First-principles data

1. rhombohedral PbAgNa$_{2}$Cl$_{6}$ (space group R3): r²SCAN+rVV10 formation energy -1.4 eV per atom
2. alpha-AuTi: BLYP formation energy -0.4 eV per atom